Simulation summary

PBE0 run on wurtzite aluminum nitride, lithium at the aluminum position (Li_Al) finished: (1+/0) defect level above the top of the valence band = 0.85 eV, (0/1-) defect level above the top of the valence band = 1.47 eV, (1-/2-) defect level above the top of the valence band = 2.18 eV
r2SCAN with HSE06 band edges run on half-Heusler ScAuSn (space group F-43m), Zr on Sc's site finished: (1+/0) defect level above the top of the valence band = 0.29 eV, (1+/0) defect level below the bottom of the conduction band = 0.02 eV
r2SCAN with HSE06 band edges run on Sr9Cu2Zn4O14 (space group C2/m), Li on Sr's site, site 4i at 0.19 0 0.07 (remark: further charges may be stable) finished: (0/1-) defect level above the top of the valence band = 1.14 eV, (0/1-) defect level below the bottom of the conduction band = 2.50 eV
DFT-HSE06 run on amorphous Si4O5N2, Sb on Si's site, mean over sites (remark: this method failed its lab check in oxides; a learned potential made the glass; HSE06 spreads holes too much in silica) finished: (1+/0) defect level above the top of the valence band = 1.52 eV, (1+/0) defect level below the bottom of the conduction band = 3.94 eV, (0/1-) defect level above the top of the valence band = 1.93 eV, (0/1-) defect level below the bottom of the conduction band = 3.52 eV, (1+/1-) defect level above the top of the valence band = 1.73 eV, (1+/1-) defect level below the bottom of the conduction band = 3.73 eV
r2SCAN with HSE06 band edges run on wurtzite aluminum arsenide, selenium at the arsenic position (Se_As) (remark: further charges may be stable) finished: (1+/1-) defect level above the top of the valence band = 2.27 eV, (1+/1-) defect level below the bottom of the conduction band = 0.12 eV
DFT-HSE06 run on columbite-type zinc metavanadate, interstitial oxygen (O_i) finished: (4+/2+) defect level above the top of the valence band = 0.63 eV, (4+/2+) defect level below the bottom of the conduction band = 2.88 eV, (2+/1+) defect level above the top of the valence band = 1.37 eV, (2+/1+) defect level below the bottom of the conduction band = 2.14 eV, (1+/0) defect level above the top of the valence band = 1.59 eV, (1+/0) defect level below the bottom of the conduction band = 1.92 eV
DFT-HSE06 run on MgCdSe2 (space group R3m), selenium-on-cadmium antisite defect (Se_Cd) finished: (2+/1+) defect level above the top of the valence band = 0.28 eV, (2+/1+) defect level below the bottom of the conduction band = 2.03 eV, (1+/0) defect level above the top of the valence band = 0.58 eV, (1+/0) defect level below the bottom of the conduction band = 1.73 eV, (0/2-) defect level above the top of the valence band = 1.83 eV, (0/2-) defect level below the bottom of the conduction band = 0.47 eV
DD-RSH-CAM run on vysotskite (PdS) (space group P42/m), Nd on Pd's site, site 4j at 0.47 0.26 0 (remark: further charges may be stable; 4f levels left out) finished: (1+/0) defect level above the top of the valence band = 0.75 eV, (1+/0) defect level below the bottom of the conduction band = 0.02 eV
r2SCAN with HSE06 band edges run on sinoite (disilicon dinitride oxide), boron at the silicon position (B_Si) (remark: further charges may be stable) finished: (0/1-) defect level above the top of the valence band = 1.69 eV, (0/1-) defect level below the bottom of the conduction band = 4.92 eV
DFT-HSE06 run on zinc-blende indium(III) arsenide (space group F-43m), zirconium at the indium position (Zr_In) (remark: further charges may be stable) finished: (1+/0) defect level above the top of the valence band = 0.43 eV, (1+/0) defect level below the bottom of the conduction band = 0.00 eV
DFT-r2SCAN run on alpha-aluminum oxide, hydrogen interstitial (H_i) finished: (1+/1-) defect level above the top of the valence band = 4.64 eV
DFT-HSE06 run on hexagonal Rb3Sb (space group P63/mmc), O on Sb's site finished: (1+/0) defect level above the top of the valence band = 0.63 eV, (1+/0) defect level below the bottom of the conduction band = 0.02 eV
DFT-HSE06 run on Ga4SbAs3 (space group P-43m), Mg on Ga's site finished: (0/1-) defect level above the top of the valence band = 0.03 eV, (0/1-) defect level below the bottom of the conduction band = 0.81 eV
DD-RSH-CAM run on Nb2P4O15 (space group P2_1), interstitial oxygen (O_i) finished: (1+/0) defect level above the top of the valence band = 3.98 eV, (1+/0) defect level below the bottom of the conduction band = 3.91 eV, (0/2-) defect level above the top of the valence band = 4.98 eV, (0/2-) defect level below the bottom of the conduction band = 2.92 eV
DD-RSH-CAM run on calcium indate (space group Fd-3m), hydrogen interstitial (H_i) finished: (1+/0) defect level above the top of the valence band = 4.89 eV, (1+/0) defect level below the bottom of the conduction band = 0.05 eV
DFT-HSE06 run on Cu2InAlSe4 (space group I-4), copper-on-indium antisite defect (Cu_In) finished: (0/1-) defect level above the top of the valence band = 0.32 eV, (0/1-) defect level below the bottom of the conduction band = 1.15 eV, (1-/2-) defect level above the top of the valence band = 0.94 eV, (1-/2-) defect level below the bottom of the conduction band = 0.52 eV